Computed values

SrCa₃Sn₄O₁₂ [Pm, No. 6] by hybrid DFT (HSE06) → theoretical direct band gap 4.19 eV, theoretical SOC-corrected band gap 4.07 eV
Y4SiPTe2 [Imma] by PET-OMAD-S (machine-learned potential) → min. optical phonon freq. at Γ (imag. as negative) 65.19 cm^-1
BaYAgTe₃ [Cmcm, No. 63] by HSE06+D3 → total magnetic moment per atom 0.00 μB per atom
TaIr₃(110) [Pm3̄m] on ScAl₃N₄(010) [Cm] [wurtzite (11-20)] by r2SCAN+rVV10 → smallest cross-interface atomic separation 1.95 Å, interface dipole 1.09 eV
TlGa8Al3O17 [R3m], no spin by DFT (r2SCAN) → average volume per atom 11.6 Å3/atom
MgO [Fm-3m], F on O's site next to F on O's site by DFT (r2SCAN) → association energy ((F(O)–F(O))⁺² formed from F(O)⁺¹ + F(O)⁺¹, positive = bound) -0.45 eV
BaHfN₂ [P4/nmm, No. 129], point defect Hfᵢ, Δμ at the growth limit of lowest defect ΔHf by r2SCAN with HSE06 band edges (remark: further charges may be stable) → charge-state +4 formation energy (EF at the VB maximum) -3.64 eV, charge-state +1 formation energy (EF at the VB maximum) 3.04 eV, charge-state 0 formation energy (EF at the VB maximum) 5.32 eV
Pb₂SiTeSe₃ [P2₁/m, No. 11] by PET-MAD-S 1.6 (machine-learned potential) → min. optical phonon freq. at Γ (imag. as negative) -51.22 cm^-1
Ce₂Fe₂O₃S₂ [I4/mmm, No. 139] by DFT (r2SCAN) → total magnetic moment per atom 0.67 μB per atom
Ca₂CN₂O [R3̄m, No. 166] by MS1 → heat of formation -1.60 eV atom⁻¹
Sc₂ZrMo₂C₅ [R3m, No. 160] by DFT (r2SCAN) → rigidity modulus 129 GPa, modulus of elasticity in tension 328 GPa
KRhHCl6 [P1] by r2SCAN+rVV10 → energy above hull (E_hull) 71 meV per atom, atomization energy per atom 2.92 eV atom⁻¹, ρ_calc 2.76 g/cm3